Simulation summary

Ge1 O6 Te2 (P2$_{1}$/c), Cr dopant on a Te site by DD-RSH-CAM → transition level below conduction band (+2/+1) 6.68 eV, transition level above valence band (+1/0) 2.01 eV, transition level below conduction band (+1/0) 4.81 eV, transition level above valence band (0/-1) 2.47 eV, transition level below conduction band (0/-1) 4.35 eV
C$_{7}$H$_{7}$NO$_{6}$Sr (P$\bar{1}$), N vacancy by HSE → transition level below conduction band (+1/0) 4.36 eV, transition level above valence band (0/-1) 2.89 eV, transition level below conduction band (0/-1) 1.87 eV
TiSnO4 (Cmmm), Sn vacancy by HSE (remark: By its imaginary polar vibration the perfect crystal would distort at 0 K, and these numbers are for the undistorted form) → transition level below conduction band (+2/+1) 3.16 eV, transition level above valence band (+1/-1) 1.17 eV, transition level below conduction band (+1/-1) 2.23 eV
Ba4TiN4 (P-1), Ta on Ti's site by r2SCAN with HSE06 band edges (remark: further charges may be stable) → transition level below conduction band (+1/0) 0.02 eV
scheelite-type KTcO$_{4}$, N dopant on an O site by r2SCAN with HSE06 band edges → transition level below conduction band (+3/+2) 4.67 eV, transition level above valence band (+2/+1) 1.53 eV, transition level below conduction band (+2/+1) 3.24 eV, transition level above valence band (0/-1) 3.40 eV, transition level below conduction band (0/-1) 1.37 eV
Ba4 Mg1 N6 Si2 (Fddd), C dopant on a N site, at (0.12, 0.51, 0.12), Wyckoff 16f by r2SCAN with HSE06 band edges → transition level below conduction band (+1/0) 2.21 eV, transition level above valence band (0/-1) 1.20 eV, transition level below conduction band (0/-1) 1.35 eV
B6 Ba2 Mg1 O12 (R$\bar{3}$), interstitial O by r2SCAN with HSE06 band edges (remark: further charges may be stable) → transition level below conduction band (+2/+1) 7.19 eV, transition level above valence band (+1/0) 0.36 eV, transition level below conduction band (+1/0) 6.83 eV
TiGeO4 (P21/c), Cr on Ti's site by r2SCAN with HSE06 band edges → transition level below conduction band (+2/+1) 3.21 eV, transition level above valence band (+1/0) 0.92 eV, transition level below conduction band (+1/0) 2.30 eV, transition level above valence band (0/-1) 1.55 eV, transition level below conduction band (0/-1) 1.67 eV
n = 2 Ruddlesden–Popper Sr$_{3}$Ti$_{2}$O$_{7}$, Al dopant on a Ti site by r2SCAN with HSE06 band edges → transition level below conduction band (+1/0) 2.89 eV, transition level above valence band (0/-1) 0.71 eV, transition level below conduction band (0/-1) 2.72 eV
alpha-TiNBr, Br vacancy by r2SCAN+rVV10 with HSE06 band edges (remark: further charges may be stable) → transition level below conduction band (+1/0) 0.01 eV
Mg1 N2 Sn1 (I$\bar{4}$2d), interstitial N by r2SCAN with HSE06 band edges → transition level below conduction band (+2/+1) 1.59 eV, transition level above valence band (+1/0) 1.83 eV, transition level below conduction band (+1/0) 0.35 eV
Al1 Nb1 O8 Sr4 (P2$_{1}$/c), O vacancy, Wyckoff position 4e at (0.05, 0.71, 0.87) by r2SCAN with HSE06 band edges (remark: further charges may be stable) → transition level below conduction band (+2/+1) 1.36 eV